Calculated properties

PBEsol+DMFT predicts that Ni3Co2 [Cmmm] (lattice parameters set to Rh3Co2 values) has a largest lasting magnetic moment of any d shell in the paramagnetic regime of 1.304 μ_B, a largest instantaneous d-shell magnetic moment of 1.786 μ_B and a mass enhancement m*/m of 3.296.
PBEsol+DMFT predicts that FeNi2Au [R-3m] (biaxially strained by +1.5% in the (0001) plane, cell otherwise fixed) has a largest lasting magnetic moment of any d shell in the paramagnetic regime of 2.640 μ_B and a largest instantaneous d-shell magnetic moment of 2.828 μ_B.
PBEsol+DMFT gives MnCoGe [I4mm] a largest lasting magnetic moment of any d shell in the paramagnetic regime of 2.458 μ_B and a largest instantaneous d-shell magnetic moment of 2.924 μ_B.
PBEsol+DMFT gives Co2PtMn [Pmmm] a largest lasting magnetic moment of any d shell in the paramagnetic regime of 2.248 μ_B and a largest instantaneous d-shell magnetic moment of 2.890 μ_B.
PBEsol+DMFT gives the (010) surface of Sc3Ir2Co [Cmmm] (20.1 Å film) a largest lasting magnetic moment of any d shell in the paramagnetic regime of 0.818 μ_B, a largest instantaneous d-shell magnetic moment of 1.554 μ_B and a mass enhancement m*/m of 1.487.
PBEsol+DMFT predicts that the (101) facet of Zr3Mn2Zn [P4/mmm] (6.0 Å slab) has a largest lasting magnetic moment of any d shell in the paramagnetic regime of 3.589 μ_B and a largest instantaneous d-shell magnetic moment of 3.719 μ_B.
PBEsol+DMFT gives chi-WCo3 (+3% equibiaxial strain in (10-10)) a largest lasting magnetic moment of any d shell in the paramagnetic regime of 0.294 μ_B, a largest instantaneous d-shell magnetic moment of 1.488 μ_B and a mass enhancement m*/m of 1.585.
PBEsol+DMFT predicts that FeRh2Ge [Fm-3m] has a largest lasting magnetic moment of any d shell in the paramagnetic regime of 2.843 μ_B and a largest instantaneous d-shell magnetic moment of 2.972 μ_B.
PBEsol+DMFT predicts that barium titanate [R-3] has a largest lasting magnetic moment of any d shell in the paramagnetic regime of 0.000 μ_B and a largest instantaneous d-shell magnetic moment of 1.176 μ_B.
PBEsol+DMFT predicts that Ta6PdPt [Pm-3] ([111] axis strained uniaxially by +1.6%) has a largest lasting magnetic moment of any d shell in the paramagnetic regime of 0.017 μ_B, a largest instantaneous d-shell magnetic moment of 0.887 μ_B and a mass enhancement m*/m of 1.004.
PBEsol+DMFT gives Ti2VMoS8 [Pmm2] a largest lasting magnetic moment of any d shell in the paramagnetic regime of 0.267 μ_B, a largest instantaneous d-shell magnetic moment of 1.799 μ_B and a mass enhancement m*/m of 1.246.
PBEsol+DMFT gives MnPd5Si [P4/mmm] (biaxially strained by +3.6% in the (001) plane, cell otherwise fixed) a largest lasting magnetic moment of any d shell in the paramagnetic regime of 4.223 μ_B and a largest instantaneous d-shell magnetic moment of 4.292 μ_B.
PBEsol+DMFT predicts that Ni2CuSn [P4/mmm] has a largest lasting magnetic moment of any d shell in the paramagnetic regime of 0.067 μ_B, a largest instantaneous d-shell magnetic moment of 0.961 μ_B and a mass enhancement m*/m of 1.310.
PBEsol+DMFT predicts that ZrMnGe [I4/mmm] ([001] axis strained uniaxially by +0.75%) has a largest lasting magnetic moment of any d shell in the paramagnetic regime of 2.086 μ_B and a largest instantaneous d-shell magnetic moment of 2.741 μ_B.
PBEsol+DMFT predicts that dicobalt silicide [P-62m] has a largest lasting magnetic moment of any d shell in the paramagnetic regime of 0.401 μ_B, a largest instantaneous d-shell magnetic moment of 1.448 μ_B and a mass enhancement m*/m of 1.753.
PBEsol+DMFT gives NiTaF6 [C2/m] (lattice parameters set to PdTaF6 values) a largest lasting magnetic moment of any d shell in the paramagnetic regime of 0.988 μ_B and a largest instantaneous d-shell magnetic moment of 1.008 μ_B.
PBEsol+DMFT gives LiAgVF6 [P312] (lattice parameters set to NaLiVF6 values) a largest lasting magnetic moment of any d shell in the paramagnetic regime of 1.899 μ_B and a largest instantaneous d-shell magnetic moment of 2.135 μ_B.
PBEsol+DMFT predicts that TaRu3B [Pm-3m] has a largest lasting magnetic moment of any d shell in the paramagnetic regime of 0.062 μ_B, a largest instantaneous d-shell magnetic moment of 1.497 μ_B and a mass enhancement m*/m of 1.168.